1. CdYCsSe3 in Cmcm, #63, Gd_{Cd} center: r²SCAN+rVV10 with HSE06 band edges unpaired electrons outside 4f shells (charge +1) 0.00, unpaired electrons outside 4f shells (charge 0) 1, unpaired electrons outside 4f shells (charge -1) 0.00
2. RbDyS2 in R-3m, Fe on Dy's site: r²SCAN+rVV10 with HSE06 band edges unpaired electrons outside 4f shells (charge +2) 3, unpaired electrons outside 4f shells (charge +1) 4, unpaired electrons outside 4f shells (charge 0) 5, unpaired electrons outside 4f shells (charge -1) 4
3. ferroelectric orthorhombic HfO2, Gd_{Hf} center: r²SCAN with HSE06 band edges unpaired electrons outside 4f shells (charge +1) 0.00, unpaired electrons outside 4f shells (charge 0) 1, unpaired electrons outside 4f shells (charge -1) 0.00
4. normal spinel Al2MgO4, Pr_{Mg} center: r²SCAN with HSE06 band edges (remark: further charges may be stable) unpaired electrons outside 4f shells (charge +1) 0.00, unpaired electrons outside 4f shells (charge 0) 1
5. Ba2HoB2O6Cl in P21/m, #11, Mg_{Ho} center: r²SCAN with HSE06 band edges (remark: further charges may be stable) unpaired electrons outside 4f shells (charge 0) 1, unpaired electrons outside 4f shells (charge -1) 0.00
6. Zr2WO12P2 in Pbcn, #60, Tb_{Zr} center: r²SCAN with HSE06 band edges (remark: further charges may be stable) unpaired electrons outside 4f shells (charge 0) 1, unpaired electrons outside 4f shells (charge -1) 0.00
7. Janus SnSeS, Tb-for-Sn substitution: r²SCAN+rVV10 with HSE06 band edges (remark: further charges may be stable) unpaired electrons outside 4f shells (charge 0) 1, unpaired electrons outside 4f shells (charge -1) 0.00
8. zircon-type ErPO4, Ca_{Er} center: r²SCAN with HSE06 band edges (remark: further charges may be stable) unpaired electrons outside 4f shells (charge 0) 1, unpaired electrons outside 4f shells (charge -1) 0.00
9. ordered Mg0.8Zn0.2O in C2/m, #12, Sm_{Zn} center: r²SCAN with HSE06 band edges (remark: further charges may be stable) unpaired electrons outside 4f shells (charge +1) 0.00, unpaired electrons outside 4f shells (charge 0) 1
10. α-NdB3O6, Mg_{Nd} center: r²SCAN with HSE06 band edges (remark: further charges may be stable) unpaired electrons outside 4f shells (charge 0) 1, unpaired electrons outside 4f shells (charge -1) 0.00
11. RbMoO3(IO3) in Pna21, Pr on Rb's site: r²SCAN with HSE06 band edges (remark: further charges may be stable) unpaired electrons outside 4f shells (charge +2) 0.00, unpaired electrons outside 4f shells (charge +1) 1
12. K3NaO6Th2 in C2/c, holmium on the sodium site: r²SCAN with HSE06 band edges (remark: further charges may be stable) unpaired electrons outside 4f shells (charge +2) 0.00, unpaired electrons outside 4f shells (charge +1) 1
13. Cu6NbSe8Ta in F-43m, praseodymium on the copper site: r²SCAN with HSE06 band edges (remark: further charges may be stable) unpaired electrons outside 4f shells (charge +2) 0.00, unpaired electrons outside 4f shells (charge +1) 1, unpaired electrons outside 4f shells (charge 0) 0.00
14. Ni3Cs2S4 in P63/mmc, #194, Pm_{Ni} center: r²SCAN+rVV10 with HSE06 band edges unpaired electrons outside 4f shells (charge +1) 0.00, unpaired electrons outside 4f shells (charge 0) 1
15. MgBa2Si2O7 in C2/c, #15, Gd_{Ba} center: r²SCAN with HSE06 band edges (remark: further charges may be stable) unpaired electrons outside 4f shells (charge +1) 0.00, unpaired electrons outside 4f shells (charge 0) 1